Calculated properties

crystal, space group, theory, remark, theoretical total in-gap energy width of surface states [eV], theoretical energy by which filled surface states extend into the bandgap [eV], theoretical extent of unoccupied surface states into the band gap [eV]
Nd3AsSe3, R3c, a search for surface states (r2SCAN+rVV10), may differ on a face or cut of like energy; 4f levels left out, 0.01, 0.01, 0.00